Simulation summary

PBEsol+DMFT at 600 K with no U on the anions gives triclinic SrCo2(AsO4)2 (P-1) a photon energy at α = 5 × 10⁴ cm⁻¹ for an insulator in DMFT of 4.0 eV, an α(633 nm) from DMFT of 0.0 per μm, a 633 nm optical reflectivity within DMFT of 10 %, an energy gap of the paramagnetic state in the DFT+DMFT calculation of optical properties of 2.2 eV and a solar absorptance α_s of a 200 nm thick film (DMFT) of 2 %.